Calculated properties

aluminum tantalate (space group #152) by DFT-r2SCAN => net moment 0.00 μB/atom
InTi3 (space group #223) by DFT-r2SCAN => net moment 0.00 μB/atom
Zr3Co8Ir (space group R3m) by DFT-r2SCAN => net moment 0.91 μB/atom
U2KCs2O7 (space group #63) by r²SCAN+U => net moment 0.08 μB/atom
MgNiAs2O7 (space group P21/c) by r²SCAN+U => net moment 0.00 μB/atom
Ag2AuF6 (space group P42/m) by DFT-r2SCAN => net moment 0.00 μB/atom
CrMgRbI6 (space group #149) by SCAN => net moment 0.33 μB/atom
CaCu5-type lanthanum pentanickel by DFT-PBEsol => net moment 0.21 μB/atom